Calculated properties

When LiN$_3$Si$_2$ [Cmc2$_1$, orthorhombic] is calculated with PBE0, the cell volume (24 atoms) is 231.6 Å³.
We ran r²SCAN on Pb3GeS4 [P4/mmm] and found that its cell volume is 201.3 Å³, its number of formula units Z is 1 and its volume per atom is 25.16 Å³.